When brownmillerite-type FeMnCa₂O₅ (at 600 K) is calculated with r²SCAN+U, the cubic anharmonic force as a percentage of the harmonic force at classical thermal displacements is 25, the four-phonon share of heat-carrying phonon scattering in per cent is 12 and the coherence contribution to lattice thermal conductivity in percent is 37. When PtZn₂O₄ (space group Imma, orthorhombic) (at 300 K) is calculated with r2SCAN meta-GGA, the cubic anharmonic force as a percentage of the harmonic force at classical thermal displacements is 15, the four-phonon share of heat-carrying phonon scattering in per cent is 6 and the coherence contribution to lattice thermal conductivity in percent is 2. We ran r2SCAN meta-GGA on Ca3AlN3 (space group P21/c) (at 600 K) and found that its cubic anharmonic force as a percentage of the harmonic force at classical thermal displacements is 19, its four-phonon share of heat-carrying phonon scattering in per cent is 16 and its coherence contribution to lattice thermal conductivity in percent is 43. We ran r²SCAN+rVV10 on CuIn4AlSe8 (space group P-42m) (at 300 K) and found that its cubic anharmonic force as a percentage of the harmonic force at classical thermal displacements is 20, its four-phonon share of heat-carrying phonon scattering in per cent is 19 and its coherence contribution to lattice thermal conductivity in percent is 4. We ran r2SCAN meta-GGA on Ir₅Ta₄Sb₅ (space group I-4, tetragonal) (at 300 K) and found that its cubic anharmonic force as a percentage of the harmonic force at classical thermal displacements is 12, its four-phonon share of heat-carrying phonon scattering in per cent is 2 and its coherence contribution to lattice thermal conductivity in percent is 1. When PdCaP₂O₇ (space group Imma, orthorhombic) (at 600 K) is calculated with r2SCAN meta-GGA, the cubic anharmonic force as a percentage of the harmonic force at classical thermal displacements is 19, the four-phonon share of heat-carrying phonon scattering in per cent is 16 and the coherence contribution to lattice thermal conductivity in percent is 23. We ran r2SCAN meta-GGA on BiCu₂O₆P (space group Pnma, orthorhombic) (at 600 K) and found that its cubic anharmonic force as a percentage of the harmonic force at classical thermal displacements is 21, its four-phonon share of heat-carrying phonon scattering in per cent is 27 and its coherence contribution to lattice thermal conductivity in percent is 38. We ran r2SCAN meta-GGA on Al₂CS (space group I-42d, tetragonal) (at 300 K) and found that its cubic anharmonic force as a percentage of the harmonic force at classical thermal displacements is 14, its four-phonon share of heat-carrying phonon scattering in per cent is 5 and its coherence contribution to lattice thermal conductivity in percent is 0.00. We ran r2SCAN meta-GGA on pyrochlore Ca₂Sb₂O₇ (at 600 K) and found that its cubic anharmonic force as a percentage of the harmonic force at classical thermal displacements is 19, its four-phonon share of heat-carrying phonon scattering in per cent is 9 and its coherence contribution to lattice thermal conductivity in percent is 11. When Al2CO (space group I-42d) (at 600 K) is calculated with r2SCAN meta-GGA, the cubic anharmonic force as a percentage of the harmonic force at classical thermal displacements is 18, the four-phonon share of heat-carrying phonon scattering in per cent is 11 and the coherence contribution to lattice thermal conductivity in percent is 5. When Ag₂SrO₄ (space group I4₁/a, tetragonal) (at 300 K) is calculated with r2SCAN meta-GGA, the cubic anharmonic force as a percentage of the harmonic force at classical thermal displacements is 16, the four-phonon share of heat-carrying phonon scattering in per cent is 5 and the coherence contribution to lattice thermal conductivity in percent is 2. When orthorhombic PdSe₂ (at 600 K) is calculated with r²SCAN+rVV10, the cubic anharmonic force as a percentage of the harmonic force at classical thermal displacements is 24, the four-phonon share of heat-carrying phonon scattering in per cent is 22 and the coherence contribution to lattice thermal conductivity in percent is 3.